First-principles data

Task: estimate the r2SCAN+rVV10 result for Rb3Sc2InS6 (space group C2/m).
Answer: conduction-band density-of-states effective mass 3.2 m₀, effective density of states in the conduction band at 300 K 1.4e+20 cm⁻³, energy offset of the second conduction band from the first 0.62 eV, effective hole mass 1.5 m₀, valence-band density-of-states effective mass 2.6 m₀ and effective density of states in the valence band at 300 K 1.1e+20 cm⁻³

Task: estimate the DFT (r2SCAN) result for orthorhombic LaMn2GeN (space group No. 63).
Answer: G 66.8 GPa, Young's modulus 163 GPa, Poisson ratio (ν) 0.22, theoretical density 6.69 g/cm3, bulk modulus under hydrostatic loading 95.9 GPa and universal anisotropy factor AU 0.09